Calculated properties

Crystal & Symmetry & Case & Functional & Remark & Result \\
\hline
MnAlB$_4$ & P6/mmm, No. 191 & - & DFT-r2SCAN & - & energy of formation -0.19 eV per atom \\
KNaMoS4 & P21/m & - & r2SCAN+rVV10 shifted to the HSE06 gap & - & calculated onset above band gap 0.31 eV; onset of direct absorption at 10 per μm 2.56 eV; direct absorption at 589 nm 0.00 per μm; efficiency of an ideal solar cell 0.5 μm thick by direct absorption 12.7 % \\
amorphous As40Te34Se26 & - & - & r2SCAN+rVV10 & a learned potential made the glass; this method failed its lab check; its conductivities tend to be low & Allen-Feldman thermal conductivity (100 K) 0.124 W/(m K); Allen-Feldman thermal conductivity (150 K) 0.129 W/(m K); Allen-Feldman thermal conductivity (200 K) 0.131 W/(m K); Allen-Feldman thermal conductivity (250 K) 0.132 W/(m K); Allen-Feldman thermal conductivity (400 K) 0.133 W/(m K); Allen-Feldman thermal conductivity (500 K) 0.133 W/(m K) \\
Rb$_2$CuV$_2$O$_4$(PO$_4$)$_2$ & P2$_1$/c, No. 14 & - & DFT-r2SCAN & - & electron mass (along a) 11 m_e \\
yttrium thiophosphate & I4$_1$/acd, No. 142 & Cr$_\text{Y}$ defect, site 8a: 0 0.25 0.38 & r2SCAN with HSE06 band edges & further charges may be stable & emission width at 300 K (hole capture at charge -1) 0.43 eV \\
AgRhS2 & P21/m & neutral Ag vacancy & DFT-r2SCAN & - & change of the net moment by a vacancy 0.00 μB \\
SrZn$_2$F$_6$ & P-31m, No. 162 & - & DFT-r2SCAN & - & gap slope with pressure 29.2 meV/GPa; calculated gap slope with log volume -2.15 eV; calculated least direct gap slope with log volume -2.56 eV; hydrostatic bulk modulus 73.8 GPa \\
NaTl$_2$CaCl$_5$ & Cmc2$_1$, No. 36 & - & r2SCAN+rVV10 & - & electrons per atom (filled shells, Tl 6s) 1.9; band centre from the valence band top (filled shells, Tl 6s) -3.12 eV; electrons per atom (filled shells, Tl 6p) 0.8; electrons per atom (filled shells, Cl 3p) 5.6; band centre from the valence band top (filled shells, Cl 3p) -2.00 eV \\
BaPb2P2 & R-3m & - & r2SCAN+rVV10 & - & energy above hull 0.0 meV/atom; cohesive energy 3.74 eV/atom; density 6.81 g/cm³; formation energy with spin-orbit coupling -0.588 eV/atom \\
K2SiTe5 & I4/mcm & - & DFT-r2SCAN & - & volume 34.8 Å³ per atom \\
Mn$_2$FePd$_6$ & Fmmm, No. 69 & - & DFT-PBEsol & not the ground state & volume 14.1 Å³ per atom \\
Sc$_2$NbVSi$_2$ & P-4m2, No. 115 & - & DFT-HSE06 & doubtful & net moment 0.28 μB per atom \\
Bi$_2$ZnO$_4$ & C2/m, No. 12 & - & r2SCAN+rVV10 & has imaginary modes & most imaginary phonon frequency -8 cm-1; highest phonon frequency 592 cm-1; highest longitudinal phonon frequency at gamma 592 cm-1 \\
Sr$_7$Zr(BO$_3$)$_6$ & R-3, No. 148 & at 300 kelvin & DFT-r2SCAN & - & frequency below which heat is carried (50%) 37 cm-1; frequency below which heat is carried (90%) 175 cm-1 \\
MgIn$_5$O$_8$ & F-43m, No. 216 & - & DFT-PBEsol & - & volume 13.5 Å³ per atom \\
LiY3Si2O8F2 & C2/c & - & DFT-r2SCAN & - & electrons per atom (filled shells, F 2p) 5.6; band centre from the valence band top (filled shells, F 2p) -3.29 eV \\
Sr2Al2GeO7 & P21 & - & DFT-r2SCAN & - & field gradient Vzz (Ge) -6.86 ×10²¹ V/m²; field gradient's asymmetry (Ge) 0.13; quadrupole coupling size (Ge) 32.5 MHz; highest NQR line (Ge) 5.41 MHz \\
Sc$_3$Rh$_2$In$_3$ & P-62m, No. 189 & Ru$_\text{Rh}$ defect, 1/6 substitution & DFT-PBEsol & - & density of states within about 0.4 eV of the Fermi level 0.636 states/eV per atom \\
LiPb2IO6 & C2/m & - & DFT-HSE06 & - & calculated least direct gap 4.25 eV; calculated band gap with spin-orbit coupling 3.85 eV; calculated least direct gap with spin-orbit coupling 3.87 eV \\
BaZn3Ge2 & C2/m & - & DFT-r2SCAN & - & states at the Fermi level 0.20 per eV per atom \\
Sc$_2$MgPd$_2$Zn$_2$ & C2/m, No. 12 & - & DFT-r2SCAN & - & colour CIELAB (L*) 79; colour CIELAB (a*) 0.00; colour CIELAB (b*) 9; colour CIELAB (C*) 9 \\
mullite-type Mn₂YO₅ & - & T/K = 300 & r2SCAN+U & - & lattice thermal conductivity 11 W/(m K); isotopically pure lattice thermal conductivity 11 W/(m K); lattice thermal conductivity in 100 nm grains 6.4 W/(m K); lattice thermal diffusivity 3.9 mm²/s; isochoric heat capacity 2.79 MJ/(m³ K); heat capacity weighted anharmonic linewidth percent of frequency 1.0 \\
Ca3PN & Pm-3m & - & HSE06 + SOC & - & undoped carriers of each sign (900 K) 2.6e+15 per cm³ \\
Ba3In2Sn2 & Immm & - & DFT-r2SCAN & - & unscreened plasma energy of free electrons 2.00 eV; least unscreened plasma energy over polarisations 0.70 eV; lowest plasmon 9.92 eV; interband onset 0.36 eV; sunlight absorbed by an opaque piece 57 %; daylight through a 10 nm film 26 % \\
Mg$_2$ZrAlB$_8$ & P6/mmm, No. 191 & spin-orbit: if heavy & DFT-r2SCAN & - & resistivity at 300 K of a square wire 8 nm wide in r2SCAN, with any correction for spin-orbit coupling 16.3 μΩ cm \\
Ti$_2$Pt$_2$AlSb & I-42d, No. 122 & - & DFT-r2SCAN & - & bulk modulus 151 GPa \\
Bi$_2$Ge$_3$O$_9$ & P6$_3$/m, No. 176 & Sb$_\text{Ge}$ defect & r2SCAN with HSE06 band edges & - & transition level above valence band (+1/-1) 2.42 eV; transition level below conduction band (+1/-1) 2.11 eV \\
Ge2Si3 & R3m & - & DFT-PBEsol & - & lowest optical phonon at the zone centre (negative if imaginary) 58.47 cm⁻¹; mean lattice thermal conductivity at 300 K 63.14 W/(m K); lattice thermal conductivity across the c axis at 300 K 70.51 W/(m K); lattice thermal conductivity along the c axis at 300 K 48.38 W/(m K); mean lattice thermal conductivity at 300 K with a single isotope of each element 73.66 W/(m K) \\
Fe4Rh4Pd5 & I4/m & - & DFT-r2SCAN & - & field gradient Vzz (Fe) -2.32 ×10²¹ V/m²; field gradient's asymmetry (Fe) 0.13; field gradient Vzz (Rh) 2.31 ×10²¹ V/m²; field gradient's asymmetry (Rh) 0.02 \\
RbAgRhF$_6$ & P312, No. 149 & - & DFT-r2SCAN & - & magnetisation 0.068 T \\
Mg$_8$IrPd$_2$ & Immm, No. 71 & 193Ir Mössbauer resonance & DFT-r2SCAN & - & isomer shift against Ir metal (Ir) 0.36 mm/s \\
SrCaFe(PO$_4$)$_2$ & P-1, No. 2 & at 300 kelvin & r2SCAN+U & - & lattice thermal conductivity 2.1 W/(m K); isotopically pure lattice thermal conductivity 2.1 W/(m K); lattice thermal conductivity in 100 nm grains 1.7 W/(m K); lattice thermal diffusivity 0.92 mm²/s; isochoric heat capacity 2.26 MJ/(m³ K); heat capacity weighted anharmonic linewidth percent of frequency 2.9 \\